{"compound": "ε-Ti2N", "space_group": "P42/mnm", "system": "+2.4% strain applied along the [110] axis", "method": "PBEsol", "intrinsic resistivity at 300 K [μΩ·cm]": 23.8}